First-principles data

Compound; Space group; System; Method; Median MFP of heat-carrying phonons [nm]; Thermal-conductivity-weighted median phonon group velocity [km/s]; Median τ of heat-carrying phonons [ps]
K2Mg(SeO3)2; R-3m, rhombohedral; evaluated at temperature T = 300 K; DFT (r2SCAN); 4.9; 2.6; 1.9
CsNp(PO4)2; P-3, trigonal; evaluated at temperature T = 300 K; DFT (r2SCAN); 9.3; 1.7; 5.4
CsGdS2; P6_3/mmc, hexagonal; evaluated at temperature T = 600 K; r2SCAN+rVV10; 12; 2.0; 6.2
HfP2Se6; R3, rhombohedral; evaluated at temperature T = 300 K; r2SCAN+rVV10; 46; 1.8; 25
ordered CdSnAs1.5P0.5; C2, monoclinic; evaluated at temperature T = 300 K; r2SCAN+rVV10; 240; 2.2; 110
ThTa2O7; C2/m, monoclinic; evaluated at temperature T = 300 K; DFT (r2SCAN); 6.5; 2.8; 2.3
Sr5As4; Cmce; at 600 K; r2SCAN+rVV10; 9.8; 2.1; 3.5
BaMnSiSe4; P2_1/m, monoclinic; evaluated at temperature T = 300 K; r2SCAN+rVV10; 9.2; 1.8; 4.4
Sr2Ca2P2O; I4/mmm, tetragonal; evaluated at temperature T = 600 K; DFT (r2SCAN); 19; 3.3; 5.2
perovskite SrBiO3; -; evaluated at temperature T = 300 K; DFT (r2SCAN); 16; 2.3; 6.1
Ba2CaB6O12; R-3; at 300 K; DFT (r2SCAN); 22; 2.8; 5.5
ordered AgIn0.5Al0.5O2; P-3m1, trigonal; evaluated at temperature T = 600 K; DFT (r2SCAN); 16; 3.4; 5.3
boron subarsenide (B6As); -; evaluated at temperature T = 600 K; DFT (r2SCAN); 160; 6.0; 24
cobalt tellurite (CoTeO3); Pnma, orthorhombic; evaluated at temperature T = 300 K; r2SCAN+U; 18; 2.6; 5.8
ordered Ga0.5Al0.5Te; P-6m2, hexagonal; evaluated at temperature T = 300 K; r2SCAN+rVV10; 96; 1.8; 44
Ag2ZrTeO6; R-3, rhombohedral; evaluated at temperature T = 600 K; DFT (r2SCAN); 3.1; 2.7; 1.3
TiRuIrAl; F-43m, cubic; evaluated at temperature T = 300 K; DFT (r2SCAN); 72; 3.2; 23